1. LuSnSbO6 [P312]: r²SCAN, harmonic, at constant volume lattice specific heat at 298 K in the harmonic approximation (r2SCAN) 167.4 J/(mol K)
2. lanthanum cadmium oxide (La₂CdO₄) [No. 62]: r²SCAN, harmonic, at constant volume lattice specific heat at 298 K in the harmonic approximation (r2SCAN) 149.8 J/(mol K)